compound	symmetry	functional	result
Rb2Ga2Sb2Se	C2/m	r2SCAN+rVV10 shifted to the HSE06 gap	RI (long-wavelength limit) 3.03; clamped-ion dielectric permittivity ε(∞) 9.20; optical constant n at 589 nm 3.31; long-wavelength birefringence 0.403; birefringence at 589 nm 0.423; direct absorption onset at α = 1 μm⁻¹ 0.87 eV
orthorhombic Mn2PaTaO8	#44	r2SCAN+U shifted to the HSE06 gap	RI (long-wavelength limit) 2.45; clamped-ion dielectric permittivity ε(∞) 6.02; optical constant n at 589 nm 2.90; long-wavelength birefringence 0.224; birefringence at 589 nm 1.025; direct absorption onset at α = 1 μm⁻¹ 1.91 eV
orthorhombic CsBa2US5	#71	r2SCAN+rVV10 shifted to the HSE06 gap	RI (long-wavelength limit) 2.22; clamped-ion dielectric permittivity ε(∞) 4.92; optical constant n at 589 nm 2.39; long-wavelength birefringence 0.103; birefringence at 589 nm 0.113; direct absorption onset at α = 1 μm⁻¹ 2.50 eV
C24H10Br2F8N4	P-1	r2SCAN+rVV10 shifted to the HSE06 gap	RI (long-wavelength limit) 1.95; clamped-ion dielectric permittivity ε(∞) 3.81; optical constant n at 589 nm 2.13; long-wavelength birefringence 0.921; birefringence at 589 nm 1.278; direct absorption onset at α = 1 μm⁻¹ 2.97 eV
cubic EuAlF6	#225	r2SCAN shifted to the HSE06 gap	RI (long-wavelength limit) 1.34; clamped-ion dielectric permittivity ε(∞) 1.80; optical constant n at 589 nm 1.35; νd 120; direct absorption onset at α = 1 μm⁻¹ 5.27 eV; calculated absorption onset relative to the band gap 0.08 eV
monoclinic Ca2LaSbO6	#14	r2SCAN shifted to the HSE06 gap	RI (long-wavelength limit) 1.89; clamped-ion dielectric permittivity ε(∞) 3.56; optical constant n at 589 nm 1.92; long-wavelength birefringence 0.036; birefringence at 589 nm 0.038; νd 45
monoclinic Sr6CaMn4O13	#4	r2SCAN+U shifted to the HSE06 gap	RI (long-wavelength limit) 2.00; clamped-ion dielectric permittivity ε(∞) 4.01; optical constant n at 589 nm 2.06; long-wavelength birefringence 0.103; birefringence at 589 nm 0.109; νd 23
monoclinic Sr6Ga2RuO12	#12	r2SCAN shifted to the HSE06 gap	RI (long-wavelength limit) 2.55; clamped-ion dielectric permittivity ε(∞) 6.50; optical constant n at 589 nm 2.30; long-wavelength birefringence 0.743; birefringence at 589 nm 0.751; direct absorption onset at α = 1 μm⁻¹ 0.91 eV
tetragonal Cs2Hg2MnCl4	#139	r2SCAN+rVV10 shifted to the HSE06 gap	RI (long-wavelength limit) 2.05; clamped-ion dielectric permittivity ε(∞) 4.22; optical constant n at 589 nm 2.19; long-wavelength birefringence 0.252; birefringence at 589 nm 0.390; direct absorption onset at α = 1 μm⁻¹ 2.75 eV
cubic Tl4MnPu3O12	#229	r2SCAN shifted to the HSE06 gap	RI (long-wavelength limit) 2.82; clamped-ion dielectric permittivity ε(∞) 7.96; optical constant n at 589 nm 2.68; direct absorption onset at α = 1 μm⁻¹ 1.70 eV; calculated absorption onset relative to the band gap 0.14 eV; direct absorption onset at α = 10 μm⁻¹ 1.75 eV
triclinic Zn3V4(PO4)6	#2	r2SCAN+U shifted to the HSE06 gap	RI (long-wavelength limit) 1.78; clamped-ion dielectric permittivity ε(∞) 3.18; optical constant n at 589 nm 1.81; long-wavelength birefringence 0.047; birefringence at 589 nm 0.052; νd 37
triclinic Li6Ni2O7	#2	r2SCAN+U shifted to the HSE06 gap	RI (long-wavelength limit) 2.60; clamped-ion dielectric permittivity ε(∞) 6.75; optical constant n at 589 nm 3.51; long-wavelength birefringence 0.445; birefringence at 589 nm 1.599; direct absorption onset at α = 1 μm⁻¹ 2.09 eV